DFT results

Compound; Space group; Method; PBEsol-1/2 band gap [eV]
trigonal AgPt2Se3; P-3m1, #164; PBEsol-1/2; 0.84